Computed values

2H-SnS2 in P-3m1 / AMSET without the carriers' screening of phonons (r2SCAN's bands fitted to HSE06's, with spin-orbit coupling) / AMSET-calculated electron mobility μ_e at 900 K 13 cm²/Vs / n-type PF_max at 900 K calculated with AMSET 20.4 μW/(cm K²) / n-type Seebeck coefficient S (10¹⁹ cm⁻³, 900 K, AMSET) -478 uV/K / peak n-type ZT at 900 K with an assumed lattice thermal conductivity 1.07 / electron mobility μ_e at 900 K along the second-highest-mobility axis (AMSET) 16 cm²/Vs / electron POP scattering rate at 900 K (undoped crystal) 249.1 per ps